Computed values

| formula | symmetry | system | theory | result |
|---|---|---|---|---|
| monoclinic Ag2S6Sc2Sn | C2/m | (0 1 0) surface plane, 16.7 Å film | r2SCAN | mean distance to the nearest neighbour 2.540 Å; distance between the film's outermost nuclei 15.07 Å; shortest distance between two atoms 2.450 Å |
| CmPd3 | - | film with its surfaces parallel to the (111) planes, about 7 Å thick, with Zr for the outermost Cm | PBEsol | mean distance to the nearest neighbour 2.788 Å; height between the outermost atoms 4.561 Å; distance from a replaced site to the nearest atom of the rest of the film 2.739 Å |
| D022 VAl3 | I4/mmm | (100) surface, 5.6 Å film | PBEsol | mean distance to the nearest neighbour 2.641 Å; distance between the film's outermost nuclei 3.886 Å; shortest distance between two atoms 2.564 Å |
| cubic PPtS | P213 | (0 0 1) surface plane, 11.6 Å film | r2SCAN | mean distance to the nearest neighbour 2.222 Å; distance between the film's outermost nuclei 10.09 Å; shortest distance between two atoms 2.138 Å |
| tetragonal CaGe2IrMn | I-4m2 | (1 0 0) surface plane, 4.0 Å film | r2SCAN | mean distance to the nearest neighbour 2.591 Å; distance between the film's outermost nuclei 3.368 Å; shortest distance between two atoms 2.406 Å |
| hexagonal In5PtY3 | P-62m | (10-10) surface plane, 19.2 Å film | r2SCAN | mean distance to the nearest neighbour 2.903 Å; distance between the film's outermost nuclei 17.84 Å; shortest distance between two atoms 2.797 Å |
| monoclinic SSb2SeTe | C2/m | isolated sheet, 1 layer | r²SCAN+D3(BJ) | mean distance to the nearest neighbour 2.823 Å; height between the outermost atoms 7.034 Å; lattice constant a 4.061 Å; lattice constant b 7.015 Å |
| orthorhombic AsLaPd | Pnma | on the lattice of YPdAs | r2SCAN | mean distance to the nearest neighbour 2.686 Å; mean distance from the La site to its 11 nearest neighbours 3.079 Å |
| orthorhombic Au3Zn2 | Immm | on the lattice of Au3Cu2 | PBEsol | mean distance to the nearest neighbour 2.644 Å; mean distance from the Zn site to its 14 nearest neighbours 2.855 Å |
| NbTi | - | film with its surfaces parallel to the (110) planes, about 10 Å thick, with Ga for the outermost Nb | PBEsol | mean distance to the nearest neighbour 2.708 Å; height between the outermost atoms 7.082 Å; distance from a replaced site to the nearest atom of the rest of the film 2.763 Å |
| Zr5TaGe4 | P4/m | +2% biaxial strain in the (001) plane, other dimensions held | r2SCAN | mean distance to the nearest neighbour 2.739 Å; shortest distance from Zr to its first shell of neighbours 2.768 Å; longest distance from Zr to its first shell of neighbours 2.932 Å |
| tetragonal ordered Mg0.5Zn0.5La | P4/mmm | (1 1 0) surface plane, 5.3 Å film | r2SCAN | mean distance to the nearest neighbour 3.176 Å; distance between the film's outermost nuclei 2.917 Å; shortest distance between two atoms 3.149 Å |
| monoclinic BaCrO4Sr | P21/m | (1 1 0) surface plane, 8.0 Å film | HSE06 | mean distance to the nearest neighbour 1.961 Å; distance between the film's outermost nuclei 7.695 Å; shortest distance between two atoms 1.744 Å |
| monoclinic ordered Mg0.75Hg0.25Te | Pm | on the lattice of Cd3HgTe4 | r2SCAN | mean distance to the nearest neighbour 2.833 Å; mean distance from the Mg site to its 4 nearest neighbours 2.831 Å |
| trigonal Ce2O2S | P-3m1 | (11-20) surface plane, 5.9 Å film | PBEsol | mean distance to the nearest neighbour 2.358 Å; distance between the film's outermost nuclei 3.911 Å; shortest distance between two atoms 2.203 Å |
| ordered AlTe0.5Se0.5 | - | isolated sheet | r2SCAN | mean distance to the nearest neighbour 2.553 Å; height between the outermost atoms 4.967 Å; lattice constant a 3.929 Å; mean distance from the Al site to its 4 nearest neighbours 2.569 Å |